With r²SCAN+D4, we obtain for TiTeSe in P21/m a sliding barrier ΔE_slide of 2.94 meV Å⁻² and an interlayer slip barrier (harder-to-shear interface if there are two) of 2.94 meV Å⁻².

With r²SCAN+rVV10, we obtain for ScAlO3 (100) with an Ag (111) overlayer, coincidence cell 3 (remark: this method failed a lab check: work of separation) a work of separation per unit area of 0.954 J m-2.

Calculations on tetragonal Mg-Pt-Cu compound Mg4PtCu in I422 with r2SCAN meta-GGA yield a width of the hyperbolic frequency range of 0.00 eV and a mean imaginary dielectric constant ε₂ due to interband transitions at wavelengths of 800 to 2500 nm of 37.

Calculations on tetragonal Pr-Pt-In compound Pr2Pt2In in P4/mbm with DFT (PBEsol) yield a shear elastic modulus of 34 GPa and an E-modulus of 92 GPa.